First-principles data

When ScSi (Cmcm) is measured, the density is 3.363 g/cm³ (X-ray). Within r2SCAN, ScSi (Pnma) is found to have a density ρ of 3.36 g/cm^3, a decomposition energy (negative if stable) of 6 meV/atom, an atomisation energy per atom of 5.21 eV atom⁻¹ and a total density of states (TDOS) at EF of 0.45 per eV per atom.
MnSn (P6/mmm) was studied in r2SCAN, where its average Mn Bader charge equals 0.28 e and its average Sn Bader charge equals -0.28 e.
Within PBEsol, Mg2Cd3Se3S2 (Cm) is found to have a theoretical VBM–CBM gap of 1.32 eV.
Holes in SrCaZnSb2 (Cmc21) was studied in r2SCAN + spin-orbit coupling (remark: The undoped crystal's own electrons and holes change the coefficient by 10 μV/K or more up to 10¹⁹ per cm³ at 600 K and up to 10¹⁹ at 900 K, and the second set's often at heavier doping and lower temperature too. Those values, of which some even have their sign reversed, hang on the gap, and on giving electrons and holes the same relaxation time. r2SCAN usually makes a gap too narrow. HSE06 gives these bands a gap of 0.42 eV), where its maximum PF/τ at 300 K with a Seebeck coefficient of at least 100 μV/K in magnitude equals 2.7 ×10¹⁰ W/(m K² s).
RbNdW2O8 (C2/c) was studied in r2SCAN, where its shear modulus μ equals 45.7 GPa, its E-modulus equals 118 GPa, its Poisson coefficient equals 0.29, its density ρ equals 7.14 g/cm^3, its bulk modulus equals 93.1 GPa and its universal elastic anisotropy index equals 0.48.
Within MACE-MPA-0 (machine-learned potential), WCo3CuAl3 (P4mm) (remark: without LO-TO splitting) is found to have a highest optical phonon frequency at Γ of 355 cm^-1.
Sr2Cu3GaSn4 (P-4m2) was studied in r2SCAN, where its Ga quadrupolar coupling constant CQ (absolute value) equals 16.9 MHz and its highest NQR transition frequency for Ga equals 8.43 MHz.
Y2Ga9Sn (P4/mmm) was studied in r2SCAN, where its bulk resistivity times mean free path along the axis where the product is largest equals 12.1 ×10⁻¹⁶ Ω m².